Simulation summary

Formula & Symmetry & Theory & Remark & Configurational energy (Fmm2 ordering taken as zero) [meV atom⁻¹] \\
\hline
Ag2GeSiTe4 & #39 & OFR2 & doubtful: it includes the strain energy of another functional's geometry & 42.92 \\